First-principles data

Crystal & Space group & Theory & σ$_{abs}$/V for a small spherical nanoparticle in water at λ = 400–700 nm [μm²/μm³] & σ$_{abs}$/V for a small spherical nanoparticle in water at λ = 700–1350 nm [μm²/μm³] \\
\hline
LaMg2Cu & Cmcm & r²SCAN & 21 & 4.2 \\